| Compound | Symmetry | Method | Remark | Result |
|---|---|---|---|---|
| MoNiSi | #63 | DFT (r2SCAN) | - | total spin moment per formula unit 0.00 μB |
| NbMnPb | #189 | LAK | another spin order may be lower | magnetic moment 3.21 μB/formula unit |
| HfMo₂ | #194 | DFT (r2SCAN) | - | magnetic moment per formula unit 0.00 μB |
| Sc₂ZrCu₂Si₃ | #63 | DFT (PBE) | - | magnetic moment 0.00 μB/formula unit |